compound & symmetry & method & cell volume V (hexagonal axes, 30 atoms) [Å³] \\
\hline
Al1 Rh1 S6 Sc2 & R-3, rhombohedral & PET-OMat-S (machine-learned potential) & 572.6 \\